DFT results

TiNb4N5 (C2/m); r2SCAN; shortest center-to-vertex distance in the Ti coordination polyhedron 2.094 Å; longest Ti–X distance (X = first-shell neighbor) 2.116 Å